We ran r2SCAN+rVV10 on InGaSeS₂ [Cmc2₁] and found that its Cv(50 K) is 35.5 J/(mol K), its Cv(100 K) is 72.5 J/(mol K), its Cv(200 K) is 104.5 J/(mol K), its Cv(298 K) is 114.5 J/(mol K), its Cv(600 K) is 122.0 J/(mol K) and its Cv(1000 K) is 124.0 J/(mol K).

When beta-RbSiH₃ is calculated with r²SCAN, the Cv(50 K) is 29.5 J/(mol K), the Cv(100 K) is 46.5 J/(mol K), the Cv(200 K) is 63.5 J/(mol K), the Cv(298 K) is 73.5 J/(mol K), the Cv(600 K) is 94.5 J/(mol K) and the Cv(1000 K) is 109.0 J/(mol K).

When GaP [P42/mnm] is calculated with r²SCAN, the Cv(50 K) is 9.8 J/(mol K), the Cv(100 K) is 22.4 J/(mol K), the Cv(200 K) is 37.8 J/(mol K), the Cv(298 K) is 43.6 J/(mol K), the Cv(600 K) is 48.2 J/(mol K) and the Cv(1000 K) is 49.2 J/(mol K). As measured, GaP (zincblende, F-43m) has a heat capacity of 44.1 J/(mol K) (298.15 K).

We ran r²SCAN on TiW [Fd3̄m] and found that its Cv(50 K) is 13.0 J/(mol K), its Cv(100 K) is 31.4 J/(mol K), its Cv(200 K) is 43.8 J/(mol K), its Cv(298 K) is 47.0 J/(mol K), its Cv(600 K) is 49.2 J/(mol K) and its Cv(1000 K) is 49.6 J/(mol K).

We ran r²SCAN on CuZn₂F₆ [P2₁/c] and found that its Cv(50 K) is 36.9 J/(mol K), its Cv(100 K) is 97.2 J/(mol K), its Cv(200 K) is 166.5 J/(mol K), its Cv(298 K) is 193.5 J/(mol K), its Cv(600 K) is 216.0 J/(mol K) and its Cv(1000 K) is 221.4 J/(mol K).

We ran r²SCAN on KSrNb₂O₆F [Immm] and found that its Cv(50 K) is 45 J/(mol K), its Cv(100 K) is 110 J/(mol K), its Cv(200 K) is 185 J/(mol K), its Cv(298 K) is 219 J/(mol K), its Cv(600 K) is 256 J/(mol K) and its Cv(1000 K) is 267 J/(mol K).

When La2AlVO6 [P21/c] is calculated with r2SCAN+U, the Cv(50 K) is 29 J/(mol K), the Cv(100 K) is 77 J/(mol K), the Cv(200 K) is 153 J/(mol K), the Cv(298 K) is 193 J/(mol K), the Cv(600 K) is 232 J/(mol K) and the Cv(1000 K) is 243 J/(mol K).

When TlCuSe [P4/nmm] is calculated with r2SCAN+rVV10, the Cv(50 K) is 47.7 J/(mol K), the Cv(100 K) is 64.5 J/(mol K), the Cv(200 K) is 72.0 J/(mol K), the Cv(298 K) is 73.5 J/(mol K), the Cv(600 K) is 74.4 J/(mol K) and the Cv(1000 K) is 74.7 J/(mol K).

We ran r2SCAN+rVV10 on NiC₆N₂H₄Br₂ [Pmc2₁] and found that its Cv(50 K) is 51 J/(mol K), its Cv(100 K) is 99 J/(mol K), its Cv(200 K) is 150 J/(mol K), its Cv(298 K) is 186 J/(mol K), its Cv(600 K) is 262 J/(mol K) and its Cv(1000 K) is 310 J/(mol K).

When Zr4Pd2N [Fd-3m] is calculated with r²SCAN, the Cv(50 K) is 49.0 J/(mol K), the Cv(100 K) is 105.7 J/(mol K), the Cv(200 K) is 147.0 J/(mol K), the Cv(298 K) is 160.3 J/(mol K), the Cv(600 K) is 170.8 J/(mol K) and the Cv(1000 K) is 172.9 J/(mol K).

When CaMg₅Se₆ [C2/m] is calculated with r²SCAN, the Cv(50 K) is 84 J/(mol K), the Cv(100 K) is 194 J/(mol K), the Cv(200 K) is 265 J/(mol K), the Cv(298 K) is 283 J/(mol K), the Cv(600 K) is 295 J/(mol K) and the Cv(1000 K) is 298 J/(mol K).

When InHfTaO₆ [P3̄1c] is calculated with r²SCAN, the Cv(50 K) is 28.8 J/(mol K), the Cv(100 K) is 70.2 J/(mol K), the Cv(200 K) is 134.1 J/(mol K), the Cv(298 K) is 171.0 J/(mol K), the Cv(600 K) is 207.9 J/(mol K) and the Cv(1000 K) is 217.8 J/(mol K).

We ran r²SCAN on KLuS2 [R-3m] and found that its Cv(50 K) is 27.6 J/(mol K), its Cv(100 K) is 61.2 J/(mol K), its Cv(200 K) is 86.4 J/(mol K), its Cv(298 K) is 93.2 J/(mol K), its Cv(600 K) is 98.0 J/(mol K) and its Cv(1000 K) is 99.2 J/(mol K).

We ran r²SCAN on PrPtAl [Pnma] and found that its Cv(50 K) is 30.3 J/(mol K), its Cv(100 K) is 52.5 J/(mol K), its Cv(200 K) is 67.2 J/(mol K), its Cv(298 K) is 71.1 J/(mol K), its Cv(600 K) is 73.8 J/(mol K) and its Cv(1000 K) is 74.4 J/(mol K).

When SrV₂O₆ [C2/c] is calculated with r²SCAN, the Cv(50 K) is 41.4 J/(mol K), the Cv(100 K) is 84.6 J/(mol K), the Cv(200 K) is 136.8 J/(mol K), the Cv(298 K) is 165.6 J/(mol K), the Cv(600 K) is 202.5 J/(mol K) and the Cv(1000 K) is 216.0 J/(mol K).

We ran r²SCAN on LiYW2O8 [P2/c] and found that its Cv(50 K) is 37 J/(mol K), its Cv(100 K) is 94 J/(mol K), its Cv(200 K) is 176 J/(mol K), its Cv(298 K) is 221 J/(mol K), its Cv(600 K) is 272 J/(mol K) and its Cv(1000 K) is 289 J/(mol K).

When AgNi₂TeO₆ [P1] is calculated with r2SCAN+U, the Cv(50 K) is 28 J/(mol K), the Cv(100 K) is 79 J/(mol K), the Cv(200 K) is 155 J/(mol K), the Cv(298 K) is 194 J/(mol K), the Cv(600 K) is 233 J/(mol K) and the Cv(1000 K) is 243 J/(mol K).

We ran r²SCAN on Rb₃MgH₅ [I4/mcm] and found that its Cv(50 K) is 64.8 J/(mol K), its Cv(100 K) is 96.3 J/(mol K), its Cv(200 K) is 131.4 J/(mol K), its Cv(298 K) is 155.7 J/(mol K), its Cv(600 K) is 195.3 J/(mol K) and its Cv(1000 K) is 211.5 J/(mol K).

When Ba2AuSb [Fm-3m] is calculated with r2SCAN+rVV10, the Cv(50 K) is 72.0 J/(mol K), the Cv(100 K) is 90.8 J/(mol K), the Cv(200 K) is 97.6 J/(mol K), the Cv(298 K) is 98.8 J/(mol K), the Cv(600 K) is 99.6 J/(mol K) and the Cv(1000 K) is 99.6 J/(mol K).

When La4Ni3O8 [I4/mmm] is calculated with r2SCAN+U, the Cv(50 K) is 63 J/(mol K), the Cv(100 K) is 160 J/(mol K), the Cv(200 K) is 273 J/(mol K), the Cv(298 K) is 320 J/(mol K), the Cv(600 K) is 358 J/(mol K) and the Cv(1000 K) is 369 J/(mol K).

When Cs₃Tb₂Br₉ [R3̄c] is calculated with r2SCAN+rVV10, the Cv(50 K) is 224 J/(mol K), the Cv(100 K) is 300 J/(mol K), the Cv(200 K) is 335 J/(mol K), the Cv(298 K) is 343 J/(mol K), the Cv(600 K) is 347 J/(mol K) and the Cv(1000 K) is 349 J/(mol K).

When dehydroxylated pyrophyllite (Al₂Si₄O₁₁) [P1̄] is calculated with r2SCAN+rVV10, the Cv(50 K) is 26 J/(mol K), the Cv(100 K) is 82 J/(mol K), the Cv(200 K) is 184 J/(mol K), the Cv(298 K) is 253 J/(mol K), the Cv(600 K) is 357 J/(mol K) and the Cv(1000 K) is 396 J/(mol K).

When perovskite SrIrO₃ [Pnma] is calculated with r²SCAN, the Cv(50 K) is 20.5 J/(mol K), the Cv(100 K) is 50.5 J/(mol K), the Cv(200 K) is 85.5 J/(mol K), the Cv(298 K) is 102.5 J/(mol K), the Cv(600 K) is 118.0 J/(mol K) and the Cv(1000 K) is 122.0 J/(mol K).

When In₂SbAs [P4̄m2] is calculated with r2SCAN+rVV10, the Cv(50 K) is 41.6 J/(mol K), the Cv(100 K) is 72.8 J/(mol K), the Cv(200 K) is 91.2 J/(mol K), the Cv(298 K) is 96.0 J/(mol K), the Cv(600 K) is 98.8 J/(mol K) and the Cv(1000 K) is 99.6 J/(mol K).